Calculations on trigonal GeSiC (P-3m1) with GGA-PBEsol yield a unit-cell volume of 87.23 Å³ and a number of formula units Z of 2.
Calculations on tetragonal HfCuGe2 (P4/nmm) with r²SCAN yield a volume of the conventional unit cell of 128.6 Å³ and a number of atoms in the cell of 8.
Calculations on cubic CaMgPt6O8 (Pm-3) with LDA yield a unit cell volume (16 atoms) of 184.5 Å³.
With GGA-PBEsol, we obtain for Sc4PtNi2Ga (R-3m) a unit cell volume (hexagonal axes, Z = 3) of 397.6 Å³.
With GGA-PBEsol, we obtain for rhombohedral La2Ru3Ge (R-3m) a cell volume (hexagonal axes) of 329.0 Å³, a number of atoms in the cell of 18 and a volume per atom of 18.28 Å³.
Calculations on tetragonal LiPbTeF (P4/nmm) with HSE06 yield a unit-cell volume of 176.1 Å³ and a number of atoms in the cell of 8.
Calculations on rhombohedral NaBiTe2 (R-3m) with r2SCAN+rVV10 yield a volume of the conventional unit cell (hexagonal axes) of 387.2 Å³, a number of formula units Z of 3 and a volume per atom of 32.27 Å³.
Calculations on Sb12SiO20 (I23) with r²SCAN yield a cell volume V of 980.1 Å³ and a number of atoms in the cell of 66.
With mBEEF, we obtain for orthorhombic LaPtGe2 (Cmcm) a cell volume V (Z = 4) of 330.3 Å³.
With GGA-PBEsol, we obtain for monoclinic NbS2Cl2 (C2/m) a cell volume of 457.2 Å³, a number of atoms in the cell of 20 and a volume per atom of 22.86 Å³.
Calculations on tetragonal CaYIrAg (P4mm) with r²SCAN yield a unit cell volume of 88.60 Å³ and a number of formula units Z of 1.
With optPBE-vdW, we obtain for monoclinic Y6AsPS4 (C2/m) a cell volume V of 533.9 Å³ and a number of atoms in the cell of 24.
With MACE-MPA-0+D3(BJ) (machine-learned potential), we obtain for trigonal GeBiTe3 (P-31m) a unit-cell volume (Z = 2) of 323.7 Å³.
Calculations on tetragonal TiTa2Mo5 (I4/mmm) with mBEEF yield a unit-cell volume of 252.4 Å³ and a number of atoms in the cell of 16.
With LDA, we obtain for tetragonal CdSnO2 (P4mm) a unit-cell volume (Z = 1) of 64.90 Å³.
With HISS+SOC, we obtain for orthorhombic Ta4C3Si (Pmm2) a unit cell volume (8 atoms) of 101.8 Å³ and a volume per atom of 12.73 Å³.